According to PBE, cubic Hf₄Os₃Ir (#229) has a unit cell volume (Z = 2) of 278.6 Å³.
At the r2SCAN level, trigonal Tl₂TiF₆ (#164) shows a unit cell volume of 145.2 Å³, a number of atoms in the cell of 9 and a volume per atom of 16.13 Å³.
At the PBEsol level, SiSn (I212121) shows a unit cell volume of 425.4 Å³ and a number of formula units Z of 8.
At the AM05 level, rhombohedral ordered PbS₀.₅Se₀.₅ (#166) shows a unit cell volume (hexagonal axes, 12 atoms) of 327.6 Å³.
According to PBEsol0, BN (F-43m) has a unit cell volume (Z = 4) of 46.13 Å³.
According to r2SCAN, cubic Fe₃Rh (#225) has a unit cell volume (Z = 4) of 201.4 Å³.
At the MS-PBEl level, cubic Ca₂AgSi (#225) shows a unit cell volume of 392.8 Å³ and a number of atoms in the cell of 16.
At the r2SCAN+D3(BJ) level, monoclinic GeH₂Br₂ (dibromogermane) (#15) shows a unit cell volume (40 atoms) of 898.2 Å³ and a volume per atom of 22.46 Å³.
At the MACE-MPA-0 (machine-learned potential) level, orthorhombic SnTiO₃ (#38) shows a unit cell volume of 136.5 Å³, a number of formula units Z of 2 and a volume per atom of 13.65 Å³.
According to r2SCAN+U, monoclinic LiCoF₄ (#9) has a unit cell volume of 252.7 Å³ and a number of formula units Z of 4.
At the OFR2 level, cubic NiRhPdGa (#216) shows a unit cell volume (Z = 4) of 208.6 Å³ and a volume per atom of 13.04 Å³.
According to r2SCAN, rhombohedral CaZr₄Se₈ (#166) has a unit cell volume (hexagonal axes, Z = 3) of 1035 Å³.